DFT results

DFT (r2SCAN) run on Ca5InGa2 (I4/mcm) finished: mean Bader charge (Ca) = 1.29 e, mean Bader charge (In) = -2.84 e, mean Bader charge (Ga) = -1.82 e